DFT results

Fe3Ir8 (C2/m) by r²SCAN → shear modulus 163 GPa, Young modulus 415 GPa
CdSe4Zn3 (Amm2), Se-site vacancy (VSe), site multiplicity 2, Wyckoff letter b, coordinates 0.5, 0, 0.86 by HSE06 → (2+/0) thermodynamic transition level above the valence band edge 0.80 eV, (2+/0) thermodynamic transition level below the conduction band edge 1.23 eV